DFT results

formula  symmetry  case  functional  remark  result
YBiO3  Pnma  O vacancy, site 8d at 0.18 0.57 0.66, in the growth that favours it most  r2SCAN with HSE06 band edges  further charges may be stable  formation energy with Fermi level at valence band top (charge +2) -1.53 eV; formation energy with Fermi level at valence band top (charge +1) 0.57 eV; formation energy with Fermi level at valence band top (charge 0) 2.49 eV
beta-Cu4BaS3  -  Pm_{Cu} defect, site 8f at 0 0.09 0.52, in the growth that favours it most  r2SCAN with HSE06 band edges  further charges may be stable; The perfect crystal gains by a distortion that a defect or a carrier set off in another calculation, so it is probably unstable at 0 K, and these numbers are for the undistorted form  formation energy with Fermi level at valence band top (charge +2) 1.03 eV; formation energy with Fermi level at valence band top (charge +1) 1.87 eV; formation energy with Fermi level at valence band top (charge 0) 2.75 eV
ordered Mg0.25Zn0.75Se  P-43m, cubic  Li_{Mg} defect, in the growth that favours it most  r2SCAN with HSE06 band edges  further charges may be stable  formation energy with Fermi level at valence band top (charge +1) 0.99 eV; formation energy with Fermi level at valence band top (charge 0) 0.94 eV; formation energy with Fermi level at valence band top (charge -1) 1.37 eV
YSi3N5  P2_12_12_1, orthorhombic  Si_{N} defect, site 4a at 0.18 0.7 0.7, in the growth that favours it most  r2SCAN with HSE06 band edges  further charges may be stable  formation energy with Fermi level at valence band top (charge +3) -1.40 eV; formation energy with Fermi level at valence band top (charge +1) 1.54 eV; formation energy with Fermi level at valence band top (charge 0) 4.54 eV; formation energy with Fermi level at valence band top (charge -1) 7.26 eV
TiCuPSe5  P-1, triclinic  Ti_{i} defect, in the growth that favours it most  r2SCAN+rVV10 with HSE06 band edges  further charges may be stable  formation energy with Fermi level at valence band top (charge +4) 2.65 eV; formation energy with Fermi level at valence band top (charge +3) 2.39 eV
MgCaGe2O6  C2/c, monoclinic  V_{Mg} defect, in the growth that favours it most  r2SCAN with HSE06 band edges  further charges may be stable  formation energy with Fermi level at valence band top (charge +1) 3.93 eV; formation energy with Fermi level at valence band top (charge 0) 5.51 eV; formation energy with Fermi level at valence band top (charge -1) 6.48 eV; formation energy with Fermi level at valence band top (charge -2) 8.66 eV
magnesium beryllium telluride (MgBe2Te3)  Cc, monoclinic  Li_{Be} defect, site 4a at 0.5 0.24 0.99, in the growth that favours it most  r2SCAN+rVV10 with HSE06 band edges  -  formation energy with Fermi level at valence band top (charge 0) 1.20 eV; formation energy with Fermi level at valence band top (charge -1) 1.29 eV
delafossite GaCuO2  R-3m, rhombohedral  H_{i} defect, in the growth that favours it most  r2SCAN with HSE06 band edges  -  formation energy with Fermi level at valence band top (charge 0) 1.72 eV; formation energy with Fermi level at valence band top (charge -1) 4.05 eV
strontium tin vanadium oxide (SrSnV2O8)  C2/c, monoclinic  Sb_{Sn} defect, in the growth that favours it most  r2SCAN with HSE06 band edges  further charges may be stable  formation energy with Fermi level at valence band top (charge +1) -3.12 eV
Te2Se  P6_3mc, hexagonal  P_{Se} defect, in the growth that favours it most  r2SCAN+rVV10 with HSE06 band edges  -  formation energy with Fermi level at valence band top (charge +1) 1.31 eV; formation energy with Fermi level at valence band top (charge -1) 1.67 eV
WO3  P-421m  Cl on O's site, site 4e at 0.24 0.74 0.51, in the growth that favours it most  r2SCAN with HSE06 band edges  further charges may be stable; The perfect crystal gains by a distortion that a defect or a carrier set off in another calculation, so it is probably unstable at 0 K, and these numbers are for the undistorted form  formation energy with Fermi level at valence band top (charge +1) -1.48 eV
alpha-PbO  -  Bi_{Pb} defect, in the growth that favours it most  r2SCAN+rVV10 with HSE06 band edges  further charges may be stable  formation energy with Fermi level at valence band top (charge +1) -1.09 eV; formation energy with Fermi level at valence band top (charge 0) 0.78 eV
K2CdSe2O6  R-3m, rhombohedral  O_{i} defect, in the growth that favours it most  r2SCAN with HSE06 band edges  further charges may be stable  formation energy with Fermi level at valence band top (charge +1) 2.05 eV; formation energy with Fermi level at valence band top (charge 0) 2.83 eV; formation energy with Fermi level at valence band top (charge -1) 4.60 eV; formation energy with Fermi level at valence band top (charge -2) 8.51 eV
ordered GaAs0.25P0.75  P-43m, cubic  V_{As} defect, in the growth that favours it most  r2SCAN with HSE06 band edges  further charges may be stable  formation energy with Fermi level at valence band top (charge +3) 1.98 eV; formation energy with Fermi level at valence band top (charge +2) 2.09 eV; formation energy with Fermi level at valence band top (charge +1) 2.12 eV; formation energy with Fermi level at valence band top (charge 0) 3.10 eV; formation energy with Fermi level at valence band top (charge -1) 3.85 eV; formation energy with Fermi level at valence band top (charge -2) 5.76 eV
SnBiSbO6  P-31c, trigonal  Mn_{Sn} defect, in the growth that favours it most  r2SCAN with HSE06 band edges  further charges may be stable  formation energy with Fermi level at valence band top (charge -1) 2.01 eV; formation energy with Fermi level at valence band top (charge -2) 4.68 eV; formation energy with Fermi level at valence band top (charge -3) 8.97 eV
Cu2La2O2TeS  P4mm, tetragonal  F_{S} defect, in the growth that favours it most  r2SCAN with HSE06 band edges  -  formation energy with Fermi level at valence band top (charge +1) 0.96 eV; formation energy with Fermi level at valence band top (charge 0) 2.59 eV; formation energy with Fermi level at valence band top (charge -1) 3.19 eV